Computed values

Formula; Symmetry; Theory; Result
intermetallic SrIrCuAl5; Imm2, no. 44; r²SCAN; "mean Bader basin volume V_Bader of Sr 18.9 Å^3; mean Bader basin volume V_Bader of Ir 40.1 Å^3; mean Bader basin volume V_Bader of Cu 28.5 Å^3; mean Bader basin volume V_Bader of Al 11.9 Å^3"
intermetallic AgAu4Zn2Al; R-3m, no. 166; r²SCAN; "mean Bader basin volume V_Bader of Ag 15.7 Å^3; mean Bader basin volume V_Bader of Au 21.2 Å^3; mean Bader basin volume V_Bader of Zn 11.7 Å^3; mean Bader basin volume V_Bader of Al 6.2 Å^3"
cesium cadmium americium telluride (CsCdAmTe3); Cmcm, no. 63; r2SCAN+rVV10; "mean Bader basin volume V_Bader of Cs 39.5 Å^3; mean Bader basin volume V_Bader of Cd 22.6 Å^3; mean Bader basin volume V_Bader of Am 23.0 Å^3; mean Bader basin volume V_Bader of Te 47.3 Å^3"
intermetallic SrPtBi2; Cmmm, no. 65; r2SCAN+rVV10; "mean Bader basin volume V_Bader of Sr 20.8 Å^3; mean Bader basin volume V_Bader of Pt 29.0 Å^3; mean Bader basin volume V_Bader of Bi 33.6 Å^3"